First-principles data

nickel(II) telluride (NiTe) (R-3m, No. 166) by r²SCAN+rVV10 → hull distance 26 meV/atom, E_coh per atom 3.89 eV atom⁻¹, density of states at the Fermi level 0.68 per eV per atom, unrenormalized Sommerfeld coefficient γ0 3.20 mJ/(mol K²), mass density 7.37 g/cc, formation energy with SOC -0.175 eV atom⁻¹ [measured: NiTe (NiAs type, P63/mmc): density = 8.37 g/cm³ (powder, X-ray density); NiTe (P63/mmc): cohesive energy = 660 kJ/mol, or 3.42 eV per atom (heats of formation); NiTe (hexagonal, P63/mmc): formation enthalpy = -35.6 kJ/mol (298 K)]
Co3Ir (I4/mmm, No. 139) by DFT-r2SCAN → hull distance 27 meV/atom, E_coh per atom 5.30 eV atom⁻¹, density of states at the Fermi level 0.73 per eV per atom, unrenormalized Sommerfeld coefficient γ0 6.88 mJ/(mol K²), mass density 12.73 g/cc, formation energy with SOC 0.025 eV atom⁻¹
Bi2InSe4 (R-3m, No. 166) by r²SCAN+rVV10 → hull distance 65 meV/atom, E_coh per atom 3.09 eV atom⁻¹, density of states at the Fermi level 0.85 per eV per atom, unrenormalized Sommerfeld coefficient γ0 14.00 mJ/(mol K²), mass density 7.27 g/cc, formation energy with SOC -0.385 eV atom⁻¹
ordered W0.5Mo0.5Te0.5SeS0.5 (P3m1, No. 156) by r²SCAN+rVV10 → hull distance 80 meV/atom, E_coh per atom 4.80 eV atom⁻¹, density of states at the Fermi level 0.06 per eV per atom, unrenormalized Sommerfeld coefficient γ0 0.45 mJ/(mol K²), mass density 7.83 g/cc, formation energy with SOC -0.554 eV atom⁻¹
Sr3Ca2Cu (Immm, No. 71) by DFT-r2SCAN → hull distance 87 meV/atom, E_coh per atom 2.20 eV atom⁻¹, density of states at the Fermi level 0.83 per eV per atom, unrenormalized Sommerfeld coefficient γ0 11.76 mJ/(mol K²), mass density 2.54 g/cc
Bi2MnIrO8 (Cmmm, No. 65) by r²SCAN+U → hull distance 124 meV/atom, density of states at the Fermi level 0.23 per eV per atom, unrenormalized Sommerfeld coefficient γ0 6.6 mJ/(mol K²), mass density 8.64 g/cc, formation energy with SOC -1.142 eV atom⁻¹
Pd6Cu2Zn (Fmmm, No. 69) by DFT-r2SCAN → hull distance 6 meV/atom, E_coh per atom 3.98 eV atom⁻¹, density of states at the Fermi level 0.58 per eV per atom, unrenormalized Sommerfeld coefficient γ0 12.33 mJ/(mol K²), mass density 10.99 g/cc
Zr2MnGa2 (P4/mbm, No. 127) by DFT-r2SCAN → hull distance 36 meV/atom, E_coh per atom 4.60 eV atom⁻¹, density of states at the Fermi level 0.87 per eV per atom, unrenormalized Sommerfeld coefficient γ0 10.20 mJ/(mol K²), mass density 6.79 g/cc
Ba3Pd2As4 (C2/m, No. 12) by r²SCAN+rVV10 → hull distance 0.0 meV/atom, E_coh per atom 4.17 eV atom⁻¹, density of states at the Fermi level 0.37 per eV per atom, unrenormalized Sommerfeld coefficient γ0 7.74 mJ/(mol K²), mass density 6.53 g/cc
Sc5Ir4Sn (P4/mmm, No. 123) by DFT-r2SCAN → hull distance 17 meV/atom, E_coh per atom 6.21 eV atom⁻¹, density of states at the Fermi level 0.24 per eV per atom, unrenormalized Sommerfeld coefficient γ0 5.7 mJ/(mol K²), mass density 10.31 g/cc, formation energy with SOC -1.005 eV atom⁻¹
Zr2NbAl (Cmcm, No. 63) by DFT-r2SCAN → hull distance 50 meV/atom, E_coh per atom 5.60 eV atom⁻¹, density of states at the Fermi level 0.74 per eV per atom, unrenormalized Sommerfeld coefficient γ0 7.00 mJ/(mol K²), mass density 6.34 g/cc
HgAs2 (C2/m, No. 12) by r²SCAN+rVV10 → hull distance 55 meV/atom, E_coh per atom 2.23 eV atom⁻¹, density of states at the Fermi level 0.11 per eV per atom, unrenormalized Sommerfeld coefficient γ0 0.81 mJ/(mol K²), mass density 7.30 g/cc, formation energy with SOC 0.046 eV atom⁻¹
Nb2Ni3Si (R-3m, No. 166) by DFT-r2SCAN → hull distance 4 meV/atom, E_coh per atom 5.76 eV atom⁻¹, density of states at the Fermi level 0.54 per eV per atom, unrenormalized Sommerfeld coefficient γ0 7.62 mJ/(mol K²), mass density 8.36 g/cc
Ba2MgIn (Fm-3m, No. 225) by DFT-r2SCAN → hull distance 70 meV/atom, E_coh per atom 2.35 eV atom⁻¹, density of states at the Fermi level 0.91 per eV per atom, unrenormalized Sommerfeld coefficient γ0 8.60 mJ/(mol K²), mass density 4.32 g/cc
La4CeTh3N8 (R-3m, No. 166) by DFT-r2SCAN → hull distance 0.0 meV/atom, E_coh per atom 6.42 eV atom⁻¹, density of states at the Fermi level 0.40 per eV per atom, unrenormalized Sommerfeld coefficient γ0 15.2 mJ/(mol K²), mass density 8.75 g/cc, formation energy with SOC -1.685 eV atom⁻¹
Sr2ZnSn2 (C2/m, No. 12) by DFT-r2SCAN → hull distance 41 meV/atom, E_coh per atom 2.97 eV atom⁻¹, density of states at the Fermi level 0.10 per eV per atom, unrenormalized Sommerfeld coefficient γ0 1.15 mJ/(mol K²), mass density 5.34 g/cc, formation energy with SOC -0.650 eV atom⁻¹